Calculated properties

V15AuC8 [Cm]; DFT (r2SCAN); shear modulus 124 GPa; Young's modulus 313 GPa
monoclinic Ta2W4Mo [Cm], neutral antisite tantalum on the tungsten sublattice (TaW) (site 1 of 4), 28-atom cell, from the pure elements; r2SCAN+SOC (remark: doubtful: it includes the strain energy of another functional's geometry); formation energy -0.09 eV